the orthorhombic ScGe2(021)/orthorhombic Sn2S3(101) interface was studied in r²SCAN+rVV10, where its shortest interatomic distance across the interface equals 2.87 Å and its interface dipole Δ equals 0.19 eV. Within r²SCAN+rVV10, the monoclinic MoO2(10-1)/rhombohedral Bi2Te3(0001) interface is found to have a shortest interatomic distance across the interface of 3.28 Å. the cubic Pt(110)/orthorhombic Sc2Te3(001) interface was studied in r²SCAN+rVV10, where its shortest interatomic distance across the interface equals 2.54 Å and its interface dipole Δ equals 0.774 eV. the cubic Ir(110)/cubic Pd16S7(110) interface was studied in r²SCAN+rVV10, where its shortest interatomic distance across the interface equals 2.32 Å. Fd-3m Si(111) on Pmn21 Ag3PSe4(010) was studied in r²SCAN+rVV10, where its shortest interatomic distance across the interface equals 2.28 Å. the cubic NbN(100)/cubic GaN(100) interface was studied in r²SCAN+rVV10, where its shortest interatomic distance across the interface equals 1.81 Å and its interface dipole Δ equals -4.49 eV. Within r²SCAN+rVV10, the cubic Al(110)/tetragonal AlGaAs2(100) [zincblende (110)] interface is found to have a shortest interatomic distance across the interface of 2.49 Å and an interface dipole Δ of -0.41 eV. Within r²SCAN+rVV10, the hexagonal NiAs(10-10)/orthorhombic AlGaN2(100) [wurtzite (11-20)] interface is found to have a shortest interatomic distance across the interface of 1.92 Å and an interface dipole Δ of 1.00 eV.